Calculated properties

According to G0W0 with spin-orbit coupling, SrTa2Sb2O9 in I4/mmm has a calculated electronic band gap of 3.01 eV.

At the DFT (r2SCAN) level, GdTi6Sn4 in R-3m shows a calculated electronic band gap of 0.00 eV.

At the MACE-MPA-0 (machine-learned potential) level, Mg2PtO4 in Pbam shows a modulus of rigidity (Hill average) of 57.54 GPa, an E_Hill of 151.2 GPa, an isotropic Poisson ratio (VRH) of 0.314, a speed of sound (longitudinal, polycrystalline) of 5.514 km/s, a transverse wave speed c_T in a polycrystalline solid of 2.872 km/s and a Debye temperature from elastic wave velocities of 437.4 K.

According to DFT (r2SCAN), CoRu7 in P-6m2 has a Curie-Weiss temperature θ_CW of -212 K.